{"formula": "La4Ir", "sg": "Cmce, no. 64", "case": "193Ir nuclear gamma resonance (NGR) spectrum", "xc": "r2SCAN meta-GGA", "Ir isomer shift δ (vs. Ir metal) [mm/s]": 3.66}
{"formula": "γ-GaSe", "sg": "R3m", "case": "Ga vacancy, site 3a at 0 0 0.1", "xc": "HSE06 hybrid DFT", "remark": "further charges may be stable", "ε(0/-) − E_v [eV]": 0.06, "E_c − ε(0/-) [eV]": 1.77, "ε(-/2-) − E_v [eV]": 1.59, "E_c − ε(-/2-) [eV]": 0.24, "ε(2-/3-) − E_v [eV]": 1.60, "E_c − ε(2-/3-) [eV]": 0.23}
{"formula": "IrTaO4", "sg": "I4_1md, no. 109", "xc": "r2SCAN meta-GGA", "mean polar LO phonon energy [meV]": 50}
{"formula": "ZrMnCoSi2", "sg": "I-4m2, no. 119", "xc": "r2SCAN meta-GGA", "T_C [K]": 763, "mean-field estimate of the ordering temperature [K]": 1340, "Curie–Weiss θ [K]": 400, "spin-wave bandwidth [meV]": 1120}
{"formula": "amorphous Ga0.18Ge0.29Te0.53", "xc": "r2SCAN with HSE06's shift", "remark": "a learned potential made the glass", "refractive index at a wavelength of 1550 nm": 4.061}
{"formula": "cubic Si (100) covered by perovskite LaRhO3 (001), coincidence cell 2", "xc": "r2SCAN+rVV10", "work of separation W_sep [J m⁻²]": 2.91, "shortest interatomic distance across the interface [angstrom]": 1.66, "interfacial dipole shift [eV]": -0.686}
{"formula": "KNa2H2F", "sg": "Amm2, no. 38", "xc": "r2SCAN meta-GGA", "volume per atom [A^3/atom]": 16.0}
{"formula": "zinc-blende ZnPo", "case": "(110) surface plane", "xc": "r2SCAN meta-GGA", "E_vac − E_VBM [eV]": 4.89}
{"formula": "VAs2", "sg": "C2/m, no. 12", "xc": "r2SCAN + spin-orbit coupling", "remark": "The undoped crystal's own electrons and holes change the coefficient by 10 μV/K or more up to 10²¹ per cm³ at 300 K, up to 10²¹ at 600 K and up to 10²¹ at 900 K, and the second set's often at heavier doping and lower temperature too. Those values, of which some even have their sign reversed, hang on the overlap, and on giving electrons and holes the same relaxation time. r2SCAN can close a real gap. HSE06 gives these bands no gap", "S (undoped, highest-σ direction, 300 K) [μV K⁻¹]": -48, "S (undoped, highest-σ direction, 600 K) [μV K⁻¹]": -68, "S (undoped, highest-σ direction, 900 K) [μV K⁻¹]": -60, "intrinsic thermopower along the second most conductive direction at 300 K [μV K⁻¹]": -9, "intrinsic thermopower along the second most conductive direction at 600 K [μV K⁻¹]": -5, "intrinsic thermopower along the second most conductive direction at 900 K [μV K⁻¹]": 8}
{"formula": "Ba2Zn2AsPO", "sg": "Cm, no. 8", "xc": "r2SCAN shifted to the HSE06 gap", "long-wavelength index of refraction": 2.81, "optical permittivity ε_opt": 7.90, "RI at 589 nm": 3.24, "birefringence Δn at long wavelengths": 0.245, "birefringence value (Δn) at λ = 589 nm": 0.406, "direct absorption onset at α = 1 μm⁻¹ [eV]": 2.05}
{"formula": "Ni2SnTe2", "case": "free-standing 2D crystal", "xc": "HSE06+D3(BJ)", "density of states within about 0.2 eV of the Fermi energy [states/eV per atom]": 0.325}
{"formula": "Li3Cr2NpS6", "sg": "C2/m", "xc": "r2SCAN shifted to the HSE06 gap", "long-wavelength index of refraction": 2.77, "optical permittivity ε_opt": 7.67, "RI at 589 nm": 2.82, "birefringence Δn at long wavelengths": 0.451, "birefringence value (Δn) at λ = 589 nm": 0.662, "direct absorption onset at α = 1 μm⁻¹ [eV]": 1.65}
{"formula": "Ti4GaSnC2", "sg": "P-6m2", "case": "119Sn Mössbauer spectrum", "xc": "r2SCAN meta-GGA", "Sn isomer shift relative to CaSnO3 or SnO2 [mm/s]": 2.04, "Mössbauer quadrupole splitting of tin [mm/s]": 2.47, "EFG tensor eigenvalue V_zz for Sn [×10²¹ V/m²]": -29.8, "EFG asymmetry parameter η at the Sn site": 0.00}
{"formula": "amorphous hafnium aluminum zirconium oxynitride (Al/(Hf+Al+Zr) = 0.15, Zr/(Hf+Al+Zr) = 0.05, N/(N+O) = 0.27)", "xc": "r2SCAN+rVV10", "remark": "a learned potential made the glass", "mass density ρ_m [g cm⁻³]": 8.92}
{"formula": "Pd7CuP2", "sg": "I4/mmm", "xc": "r2SCAN meta-GGA", "ħω_p (intraband, unscreened) [eV]": 4.55, "minimum Drude plasma frequency over polarization directions [eV]": 4.38, "LSPR quality factor −ε′/ε″ (λ = 633 nm)": 0.19, "solar absorptance α_s (opaque) [%]": 38, "light transmittance τ_v of a 10 nm layer [%]": 30, "width of the energy range where the principal components of Re ε differ in sign [eV]": 0.00}
{"formula": "KRhO2", "sg": "P63/mmc", "xc": "r2SCAN shifted to the HSE06 gap", "refractive index at 589 nm (E ⊥ c)": 2.52, "index of refraction along c at a wavelength of 589 nm": 2.11}
{"formula": "IrBi2", "sg": "Pnnm", "xc": "r2SCAN+rVV10", "avg. Bader charge (Ir) [e]": -0.80, "avg. Bader charge (Bi) [e]": 0.40}
{"formula": "V6MoSe14", "sg": "R3, no. 146", "xc": "r2SCAN+D4", "volume per atom [A^3/atom]": 20.7}
{"formula": "MnFe3Al2", "sg": "Cmmm, no. 65", "xc": "r2SCAN meta-GGA", "magnetic moment at the Mn site [μ_B]": 3.11, "magnetic moment at the Al site [μ_B]": -0.12}
{"formula": "LaCoAl5", "sg": "P4/mmm, no. 123", "xc": "r2SCAN meta-GGA", "lightness in the CIE L*a*b* color space": 77, "redness (a*)": -3, "b* (CIELAB color)": -5, "C*": 6}
{"formula": "AgTaF6", "sg": "P-31c, no. 163", "xc": "r2SCAN meta-GGA", "remark": "without LO-TO splitting", "highest phonon wavenumber at q = 0 (without LO–TO splitting) [cm-1]": 686}
{"formula": "CsHg2GaSe4", "sg": "I222, no. 23", "xc": "HSE06 hybrid DFT", "cell length a [angstrom]": 6.689, "b-axis lattice constant [angstrom]": 8.587, "c-axis lattice parameter [angstrom]": 9.531, "crystallographic density D_x [g cm⁻³]": 5.579, "average nearest-neighbor distance [angstrom]": 2.609, "shortest interatomic distance [angstrom]": 2.433}
{"formula": "Pd3Ag2Zn", "sg": "Cmmm, no. 65", "xc": "r2SCAN meta-GGA", "EFG tensor eigenvalue V_zz for Zn [×10²¹ V/m²]": -0.19, "EFG asymmetry parameter η at the Zn site": 0.78, "Zn NQCC (absolute value) [MHz]": 0.551, "Zn NQR frequency ν_NQR (highest line) [MHz]": 0.151}
{"formula": "Sc4FeAl3", "sg": "P4/mmm, no. 123", "case": "+2.4% biaxial strain in the (001) plane", "xc": "r2SCAN meta-GGA", "cell length a [angstrom]": 3.316, "c-axis lattice parameter [angstrom]": 13.43, "crystallographic density D_x [g cm⁻³]": 3.561, "average nearest-neighbor distance [angstrom]": 2.862, "distance from aluminum to the closest atom in its first coordination shell [angstrom]": 2.913, "distance from aluminum to the furthest atom in its first coordination sphere [angstrom]": 3.544}
{"formula": "Ni9GeSb2", "sg": "P4/mmm", "case": "-3% uniaxial strain along [001]", "xc": "DFT (PBEsol)", "volume per atom [A^3/atom]": 11.9}
{"formula": "Cs2PbO3", "sg": "Cmcm", "xc": "r2SCAN meta-GGA", "formation energy per atom [eV atom⁻¹]": -1.35}
{"formula": "A-type Tm2SiO5", "xc": "r2SCAN meta-GGA", "remark": "4f levels left out", "theoretical band gap volume deformation potential [eV]": -4.88}
{"formula": "beta-MoSi2", "sg": "P6222", "xc": "r2SCAN meta-GGA", "static ε_r": 52.2}
{"formula": "Ru4InSb12", "sg": "Im-3, no. 204", "xc": "r2SCAN meta-GGA", "shortest Ru–Sb bond length [angstrom]": 2.64, "shortest In–Sb bond length [angstrom]": 3.51}
{"formula": "ZnMnTi(PO4)3", "sg": "Cc, no. 9", "xc": "r2SCAN+U", "Ti a-axis RMS displacement at 298 K [angstrom]": 0.068, "rms displacement of Ti along the b axis at 298 K [angstrom]": 0.073, "rms thermal displacement of Ti atoms parallel to c at 298 K [angstrom]": 0.071, "P a-axis RMS displacement at 298 K [angstrom]": 0.082, "rms displacement of P along the b axis at 298 K [angstrom]": 0.068, "rms thermal displacement of P atoms parallel to c at 298 K [angstrom]": 0.078}
{"formula": "C16H20N4O4", "sg": "P-1", "xc": "r2SCAN+rVV10", "shear modulus [GPa]": 4.8, "elastic modulus (E) [GPa]": 12.8, "transverse contraction ratio": 0.35, "crystallographic density D_x [g cm⁻³]": 1.39, "bulk modulus under hydrostatic loading [GPa]": 10.3, "A_U": 6.8}
{"formula": "Hg3BeTe4", "sg": "P-43m", "xc": "HSE06 + spin-orbit coupling", "intrinsic S at 600 K [μV K⁻¹]": -398, "intrinsic S at 900 K [μV K⁻¹]": -258}